Computed values

Task: estimate the vdW-DF2 result for perovskite potassium zinc fluoride in #221.
Answer: unit cell volume 72.05 Å³ and number of formula units Z 1

Task: estimate the r²SCAN result for Cr4AgZnS8 in #216.
Answer: unit-cell volume 1022 Å³ and number of atoms in the cell 56